Q: What does r²SCAN+rVV10 give for NiPS4 (space group P-1)?
A: The 3d orbital population per Ni atom (occupied states) is 8.5, the band center ε_3d − E_VBM of occupied Ni states is -2.16 eV, the 3p orbital population per P atom (occupied states) is 2.8, the 3p orbital population per S atom (occupied states) is 4.5 and the band center ε_3p − E_VBM of occupied S states is -2.79 eV.

Q: What does r²SCAN+U give for MnTi2(PO4)3 (space group R-3c)?
A: The hole eff. mass (ab plane) is 10 mₑ and the hole effective mass along the c axis is 2.1 mₑ.

Q: What does DFT-r2SCAN give for a thin (11-20)-oriented layer of GdPtP (approx. thickness 10 Å, Y instead of the outermost Gd)?
A: The calculated band gap is 0.0 eV.

Task: estimate the DFT-r2SCAN result for BaRhF5 (space group P212121).
Answer: splitting of the top two valence bands 0.00 eV

Q: What does DFT-r2SCAN give for SrSeF (space group Immm)?
A: The interband absorption edge is 1.98 eV, the solar absorptivity of the opaque material is 78 %, the hyperbolic bandwidth is 0.00 eV and the ⟨ε2^inter⟩ (800–2500 nm) is 0.00.

Q: What does DFT-HSE06 give for Mg3BeS4 (space group R-3m) (remark: doubtful)?
A: The directional harmonic mean hole mass ⟨1/mh*⟩⁻¹ is 0.610 mₑ.

Q: What does DFT-r2SCAN give for Na2TeO3 (sodium tellurite) (space group P2_1/c)?
A: The ⟨ħω_LO⟩ is 48 meV.

Q: What does r²SCAN+rVV10 give for TaS4 (space group C2/c) (calculated at 600 K)?
A: The median group velocity of heat-carrying phonons along the direction of highest thermal conductivity is 3.3 km s⁻¹ and the median relaxation time of heat-carrying phonons along the highest-κ direction is 8.6 ps.